Calculated properties

We ran DFT (r2SCAN) on Si<sub>0.94</sub>Ti<sub>0.06</sub>O<sub>x</sub> glass (remark: a learned potential made the glass) and found that its formation energy is -2.930 eV/atom.
We ran DFT (r2SCAN) on glassy silicon aluminum tantalum oxide (Al/(Si+Al+Ta) = 0.17, Ta/(Si+Al+Ta) = 0.05) (remark: a learned potential made the glass) and found that its formation energy is -2.941 eV/atom.
When glassy SiSrOx (Si:Sr = 58:42) is calculated with DFT (r2SCAN) (remark: a learned potential made the glass), the formation energy is -3.112 eV/atom.
When glassy LaAlSiOx (La:Al:Si = 62:22:16) is calculated with DFT (r2SCAN) (remark: a learned potential made the glass), the formation energy is -3.460 eV/atom.
We ran r2SCAN+D3 on glassy Ge–Si–Te–Se (29 at.% Ge, 9 at.% Si, 47.7 at.% Te and 14.3 at.% Se) (remark: a learned potential made the glass) and found that its formation energy is -0.026 eV/atom.
We ran DFT (r2SCAN) on amorphous Si82Ta18 oxynitride with 22% N (remark: a learned potential made the glass) and found that its formation energy is -2.417 eV/atom.
When amorphous La45Si39Al16 oxide is calculated with DFT (r2SCAN) (remark: a learned potential made the glass), the formation energy is -3.351 eV/atom.
We ran DFT (r2SCAN) on amorphous Al44Si42Y14 oxide (remark: a learned potential made the glass) and found that its formation energy is -3.128 eV/atom.
When amorphous Al61Si39 oxide is calculated with DFT (r2SCAN) (remark: a learned potential made the glass), the formation energy is -3.021 eV/atom.
We ran r2SCAN+D3 on glassy Ge–Si–Se (32 at.% Ge, 7 at.% Si and 61 at.% Se) (remark: a learned potential made the glass) and found that its formation energy is -0.226 eV/atom.